According to r2SCAN+rVV10, HfSn4Se10 in P-3m1 (+1% biaxial strain in the (0001) plane, other dimensions held) has a mean electron mass of 0.48 m_e.
According to r2SCAN+U, Ba2CeTaO6 in C2/m has an elastic constant (C46) of -4.9 GPa.
According to r2SCAN, against HSE06's band edges, Zn_i in monoclinic ScAl3N4 in Cm has a defect's donor level, below the conduction-band bottom of 1.38 eV, a defect's acceptor level, above the valence-band top of 4.74 eV and a defect's deepest level, from the nearer band edge of 1.46 eV.
At the vdW-DF2 level, HfTiVInC in Pmmm (remark: doubtful: the cell and its end members may not have kept one structure) shows an energy of mixing from HfTi2InC and HfV2InC in the P4/mmm structure of -21.69 meV/atom.